HSE06 predicts that ordered CdSe₀.₈Te₀.₂ (space group No. 160) has a volume of the conventional unit cell (hexagonal axes) of 905.9 Å³, a number of atoms in the cell of 30 and a volume per atom of 30.20 Å³.

r2SCAN predicts that K2Na3Pb (space group R-3m) has a cell volume V (hexagonal axes, Z = 3) of 717.3 Å³.

AM05 gives Al₃As₂Sb (space group No. 119) a cell volume V of 300.5 Å³ and a number of formula units Z of 2.

HSE06 gives IrCoGe4 (space group P4/mmm) a volume of the conventional unit cell of 94.52 Å³, a number of atoms in the cell of 6 and a volume per atom of 15.75 Å³.

PBE gives LaIrGe (space group No. 129) a volume of the unit cell (Z = 2) of 133.7 Å³.

MACE-MPA-0 (machine-learned potential) gives Ni₂Ge (space group No. 194) a unit-cell volume of 71.24 Å³, a number of atoms in the cell of 6 and a volume per atom of 11.87 Å³.

PBEsol gives W₂CoIrNi₂Si₆ (space group No. 42) a cell volume V (48 atoms) of 684.8 Å³.

r2SCAN gives ordered Cd₀.₂₅Hg₀.₂₅Zn₀.₅S (space group No. 8) a cell volume of 360.3 Å³, a number of atoms in the cell of 16 and a volume per atom of 22.52 Å³.

optB88-vdW gives D022 TaAl3 (space group I4/mmm) a unit-cell volume (Z = 2) of 127.6 Å³.

PET-MAD-S 1.6 (machine-learned potential) predicts that ScPo (space group No. 194) has a volume of the conventional unit cell (4 atoms) of 111.6 Å³.

r2SCAN predicts that In₂Ti₄N₅ (space group No. 166) has a volume of the conventional unit cell (hexagonal axes) of 404.2 Å³ and a number of formula units Z of 3.

r2SCAN predicts that NaCoHfS₃ (space group No. 11) has a unit cell volume of 234.8 Å³, a number of atoms in the cell of 12 and a volume per atom of 19.57 Å³.

r2SCAN gives Be₂C (space group No. 225) a volume of the conventional unit cell (12 atoms) of 80.64 Å³.

r2SCAN predicts that K₄(H₆TeO₆)(P₄O₁₂)·2H₂O (space group No. 15) has a cell volume V of 1869 Å³ and a number of atoms in the cell of 156.

MACE-MPA-0 (machine-learned potential) gives rutile GeO₂ a cell volume (Z = 2) of 58.37 Å³.

r²SCAN+U+rVV10 gives CsK2MnCl6 (space group P21/c) a volume of the unit cell (Z = 2) of 592.6 Å³.

r2SCAN predicts that half-Heusler TaFeSb (space group No. 216) has a cell volume of 207.1 Å³ and a number of formula units Z of 4.

r2SCAN gives Zn₂SiO₄ phase III a unit cell volume of 346.5 Å³, a number of formula units Z of 4 and a volume per atom of 12.38 Å³.

PET-MAD-S 1.6 (machine-learned potential) gives Li2PbWO6 (space group P4/m) a cell volume V of 120.0 Å³, a number of formula units Z of 1 and a volume per atom of 12.00 Å³.

r2SCAN gives D022 HfAl₃ a unit cell volume (8 atoms) of 135.9 Å³.

r2SCAN gives RbSm₂CuSe₄ (space group No. 63) a conventional cell volume (32 atoms) of 881.0 Å³.

PET-OMAD-S (machine-learned potential) predicts that GeSe₂O₆ (space group No. 14) has a cell volume (Z = 2) of 251.3 Å³.

LDA predicts that VCr (space group No. 74) has a unit cell volume (Z = 4) of 93.16 Å³ and a volume per atom of 11.65 Å³.

r2SCAN gives SrCuSi (space group No. 194) a unit cell volume of 135.3 Å³, a number of atoms in the cell of 6 and a volume per atom of 22.55 Å³.